Calculated properties

monoclinic ZrO2, missing O atom adjacent to C on the O site
functional: PBE0
remark: C_O–v_O(+6) may not be converged; the host may rearrange around C_O(+4)
binding energy (positive if they attract) (C_O(+4) + v_O(+2) → C_O–v_O(+6)): -0.10 eV

LiScPo2 [P-3m1]
functional: HSE06
calculated least direct gap: 1.73 eV
calculated band gap with spin-orbit coupling: 0.08 eV
calculated least direct gap with spin-orbit coupling: 0.82 eV

tetragonal BaAgAu2In [I-4m2]
functional: r²SCAN
interband ε2 (3 eV): 5.8
interband ε2 (5 eV): 5.2

orthorhombic CaTeO4 [Pbcn]
functional: r²SCAN
highest phonon frequency: 803 cm-1
highest longitudinal phonon frequency at gamma: 803 cm-1
mean phonon frequency: 381 cm-1
Debye temperature of the mean phonon frequency: 731 K
widest phonon gap: 36 cm-1
zero point energy: 70.9 meV/atom

monoclinic Cu2CdSnTe3S [Cm]
functional: r²SCAN+rVV10
energy above hull: 32 meV/atom
cohesive energy: 3.25 eV/atom
density: 5.88 g/cm³
formation energy with spin-orbit coupling: -0.289 eV/atom

C10H9CdNO8 [P-1]
functional: r²SCAN+rVV10
elastic constant (C11): 30.1 GPa
elastic constant (C12): 15.1 GPa
elastic constant (C13): 19.3 GPa
elastic constant (C22): 31.2 GPa
elastic constant (C23): 12.7 GPa
elastic constant (C33): 43.3 GPa

tetragonal W2VO6 [P42/mnm]
functional: GGA-PBEsol
remark: doubtful
lowest optical phonon at the zone centre (negative if imaginary): 129.2 cm⁻¹

HfMnFe [Imma]
functional: r²SCAN
quadrupole coupling size (Mn): 26.6 MHz
highest NQR line (Mn): 7.98 MHz
field gradient Vzz (Fe): -3.69 ×10²¹ V/m²
field gradient's asymmetry (Fe): 0.24

half-Heusler CePdBi
functional: r²SCAN+rVV10 and HSE06
static permittivity: 19.3

cubic NaMgIrH6 [P-43m]
functional: r²SCAN shifted to the HSE06 gap
onset of direct absorption at 10 per μm: 6.04 eV
direct absorption at 589 nm: 0.00 per μm
efficiency of an ideal solar cell 0.5 μm thick by direct absorption: 0.0 %

tetragonal Nb2Pd9Zn [P4/mmm]
functional: r²SCAN
quadrupole coupling size (Zn): 1.73 MHz
highest NQR line (Zn): 0.518 MHz

orthorhombic CuGaCrO4 [C2221]
functional: r²SCAN+U
nearest neighbours (Ga–O): 1.84 Å
nearest neighbours (Cu–O): 1.95 Å
nearest neighbours (Cr–O): 1.96 Å

tetragonal Hf4Ni3Al16 [P4/mmm]
functional: r²SCAN
colour CIELAB (L*): 79
colour CIELAB (a*): 0.00
colour CIELAB (b*): 1
colour CIELAB (C*): 1

KCrGeS3 [P21/m]
functional: r²SCAN
other spins edge below the valence band top: 0.13 eV
other spins edge above the conduction band bottom: 0.43 eV

orthorhombic Na2Sb(SO4)F3 [Cmce]
functional: r²SCAN + SOC
valence spin splitting: 0.00 meV
valence spin splitting coefficient α: 0.00 eV Å
conduction spin splitting: 0.00 meV
conduction spin splitting coefficient α: 0.00 eV Å

tetragonal AgCu2TaSe4 [P-42m]
functional: HSE06
calculated least direct gap: 2.98 eV
calculated band gap with spin-orbit coupling: 2.28 eV
calculated least direct gap with spin-orbit coupling: 2.95 eV

tetragonal Cr2MnAl [P4mm]
functional: r²SCAN
states at the Fermi level per eV per atom of its element (Cr 3d): 0.66
states at the Fermi level per eV per atom of its element (Mn 3d): 0.65
states at the Fermi level per eV per atom of its element (Al 3p): 0.12

monoclinic La6Bi3SbTe2 [C2/m]
functional: r²SCAN+rVV10
states at the Fermi level per eV per atom of its element (La 5d): 0.56
states at the Fermi level per eV per atom of its element (La 4f): 0.094
states at the Fermi level per eV per atom of its element (Bi 6s): 0.002
states at the Fermi level per eV per atom of its element (Bi 6p): 0.084
states at the Fermi level per eV per atom of its element (Sb 5s): 0.002
states at the Fermi level per eV per atom of its element (Sb 5p): 0.073

tetragonal GdTe2 [P4/nmm]
functional: r²SCAN+rVV10
field gradient Vzz (Gd): -4.84 ×10²¹ V/m²
field gradient's asymmetry (Gd): 0.01
quadrupole coupling size (Gd): 149 MHz
highest NQR line (Gd): 74.3 MHz

orthorhombic NbNiP2 [Pnma]
functional: r²SCAN
plasma energy: 2.7 eV
root mean square Fermi speed: 0.37 ×10⁶ m/s
states of both spins at Fermi level: 0.29 per eV per atom
electron phonon coupling lambda: 0.28
transport electron phonon coupling: 0.28
phonon energy below which half of the transport coupling lies: 24 meV

monoclinic C4H10Cl2S2Zn [P21/c]
functional: r²SCAN+rVV10
energy above hull: 27 meV/atom
cohesive energy: 3.77 eV/atom
density: 1.87 g/cm³

orthorhombic Ca3Ni2O5 [Immm]
functional: r²SCAN-L
density of states within about 0.2 eV of the Fermi level: 0.327 states/eV per atom
spin polarisation near the Fermi level: -32.56 %
largest spin moment on one atom: 0.116 μB

tetragonal Sr5Ge3 [I4/mcm]
functional: optB86b-vdW
remark: doubtful: the average over energy may be far from the value at the Fermi level itself, and can even change the other way
density of states within about 0.4 eV of the Fermi level: 0.589 states/eV per atom

cubic Zr4C3N [Pm-3m]
functional: GGA-PBEsol
resistivity at 300 K: 16.9 μΩ cm

rhombohedral AgAsSe2 [R-3m]
functional: r²SCAN
elastic constant (C11): 120 GPa
elastic constant (C12): 46.0 GPa
elastic constant (C13): 54.8 GPa
elastic constant (C33): 92.3 GPa
elastic constant (C44): 22.8 GPa
elastic constant (C14): 10.3 GPa

rhombohedral Ca2Ag6Al3 [R-3c]
functional: r²SCAN
states at the Fermi level per eV per atom of its element (Ca 3d): 0.40
states at the Fermi level per eV per atom of its element (Ag 4d): 0.045
states at the Fermi level per eV per atom of its element (Al 3p): 0.61

Li2(OH)I [Pnma]
functional: r²SCAN
mean phonon frequency (Li): 367 cm-1
mean phonon frequency (O): 373 cm-1
mean phonon frequency (H): 1626 cm-1
mean phonon frequency (I): 58 cm-1

RbScTe2 [R-3m]
functional: r²SCAN+rVV10
net moment: 0.00 μB per atom

cubic PtIn2 [Fm-3m]
functional: N12
lowest optical phonon at the zone centre (negative if imaginary): 134.8 cm⁻¹

monoclinic TlPHS3 [C2/m]
functional: r²SCAN
energy above hull: 9 meV/atom
cohesive energy: 3.13 eV/atom
density: 4.11 g/cm³
formation energy with spin-orbit coupling: -0.325 eV/atom

CsCu2Br3 [Cmcm], electrons
functional: HSE06 + SOC
Seebeck coefficient at 300 K (doping 1e+18 per cm³): -352 μV/K
Seebeck coefficient at 300 K (doping 1e+19 per cm³): -168 μV/K
Seebeck coefficient at 300 K (doping 1e+20 per cm³): -48 μV/K

NaAl11O17 [P63/mmc]
functional: B3LYP
calculated band gap: 6.75 eV
observed: band gap 6.0 eV (β-alumina)